Computed values

Task: estimate the DFT (LDA) result for In<sub>3</sub>Al<sub>2</sub>As<sub>2</sub>Sb<sub>3</sub> in Imm2, #44.
Answer: cell volume V 586.6 Å³, number of formula units Z 2 and volume per atom 29.33 Å³

Task: estimate the DFT-r2SCAN result for half-Heusler TaIrSn.
Answer: cell volume (12 atoms) 238.1 Å³

Q: What does PBE+U give for alpha-Cr<sub>2</sub>O<sub>3</sub>?
A: The unit-cell volume (hexagonal axes, 30 atoms) is 300.6 Å³.

Q: What does EDIP (force field) give for type-VIII clathrate Si?
A: The unit cell volume (46 atoms) is 1051 Å³ and the volume per atom is 22.85 Å³.

Q: What does DFT (LDA) give for B20 FeSi?
A: The cell volume is 84.11 Å³ and the number of atoms in the cell is 8.

Task: estimate the DFT-HSE06 result for CaAuHg<sub>3</sub> in I4mm, #107.
Answer: unit-cell volume 251.5 Å³ and number of formula units Z 2

Q: What does DFT (LDA) give for Ti<sub>3</sub>SnC in Pm-3m, #221?
A: The cell volume V (Z = 1) is 72.02 Å³.

Task: estimate the DFT-r2SCAN result for LaRuSi2 in Cmcm.
Answer: cell volume (Z = 4) 307.2 Å³

Task: estimate the r2SCAN+rVV10 result for Rb<sub>2</sub>MnPu<sub>2</sub>Se<sub>6</sub> in C2/m, #12.
Answer: cell volume V (Z = 2) 690.4 Å³

Q: What does r2SCAN+rVV10 give for MgAgSn in F-43m, #216?
A: The unit cell volume is 268.2 Å³ and the number of formula units Z is 4.

Task: estimate the DFT-r2SCAN result for Re<sub>2</sub>BC in P-3m1, #164.
Answer: unit cell volume 81.52 Å³ and number of atoms in the cell 8

Task: estimate the EAM (force field) result for Ti in Fm-3m, #225.
Answer: unit-cell volume 71.72 Å³ and number of atoms in the cell 4

Task: estimate the DFT-r2SCAN result for Ba<sub>2</sub>Ni<sub>2</sub>Rh in R-3m, #166.
Answer: volume of the conventional unit cell (hexagonal axes, Z = 3) 440.9 Å³

Q: What does PET-OMat-S (machine-learned potential) give for wurtzite ZnS in P63mc?
A: The unit cell volume is 80.90 Å³ and the number of formula units Z is 2.

Task: estimate the DFT-r2SCAN result for LaTaO<sub>4</sub> in C2/c, #15.
Answer: volume of the conventional unit cell 331.2 Å³ and number of formula units Z 4

Q: What does PW91 give for InTe2 in P-3m1?
A: The cell volume (Z = 1) is 94.59 Å³.

Task: estimate the DFT-HSE06 result for Pd<sub>3</sub>Ga in P6<sub>3</sub>/mmc, #194.
Answer: cell volume 118.0 Å³ and number of atoms in the cell 8

Task: estimate the r2SCAN+U+rVV10 result for CoCrF<sub>7</sub> in I4/m, #87.
Answer: cell volume V (Z = 8) 856.1 Å³

Task: estimate the DFT-PBEsol result for Ga<sub>4</sub>NPAs<sub>2</sub> in Pmm2, #25.
Answer: unit cell volume 150.0 Å³ and number of atoms in the cell 8

Task: estimate the PET-OMat-S (machine-learned potential) result for Hg<sub>6</sub>STe<sub>5</sub> in Cm, #8.
Answer: unit-cell volume (Z = 2) 844.3 Å³ and volume per atom 35.18 Å³

Task: estimate the PET-OMat-S (machine-learned potential) result for Ba<sub>2</sub>ScTaS<sub>6</sub> in R-3, #148.
Answer: cell volume V (hexagonal axes) 729.9 Å³ and number of formula units Z 3

Task: estimate the PBE+D3(BJ) result for SnSSe in C2/m, #12.
Answer: cell volume V 290.4 Å³ and number of atoms in the cell 12

Q: What does LAK give for PdPbI<sub>6</sub> in R-3m, #166?
A: The unit-cell volume (hexagonal axes) is 1064 Å³ and the number of atoms in the cell is 24.

Q: What does DFT-PBE give for Ba<sub>2</sub>Si<sub>3</sub>C in R32, #155?
A: The unit-cell volume (hexagonal axes, 36 atoms) is 939.5 Å³.

Q: What does DFT-r2SCAN give for Ba<sub>2</sub>Fe<sub>3</sub>IrAs<sub>4</sub> in P2, #3?
A: The unit cell volume (Z = 1) is 212.3 Å³.

Q: What does DFT-r2SCAN give for K2AcNb2O7 in I4/mmm?
A: The cell volume is 354.2 Å³ and the number of formula units Z is 2.

Task: estimate the DFT-r2SCAN result for CoIrAl2 in Fm-3m.
Answer: unit-cell volume 201.3 Å³ and number of atoms in the cell 16

Task: estimate the r2SCAN+rVV10 result for ReO3-type UO<sub>3</sub>.
Answer: cell volume (4 atoms) 70.60 Å³

Task: estimate the DFT-r2SCAN result for Sc3IrIn5 in P-62m.
Answer: volume of the conventional unit cell (Z = 1) 197.6 Å³

Q: What does DFT-r2SCAN give for Sr2TiSiO6 in C2?
A: The conventional cell volume is 1130 Å³, the number of atoms in the cell is 80 and the volume per atom is 14.12 Å³.

Q: What does DFT-r2SCAN give for ThPb<sub>3</sub> in Pm-3m, #221?
A: The unit cell volume (Z = 1) is 117.3 Å³ and the volume per atom is 29.33 Å³.

Task: estimate the optPBE-vdW result for ScAuIn in P-62m, #189.
Answer: unit cell volume (9 atoms) 189.0 Å³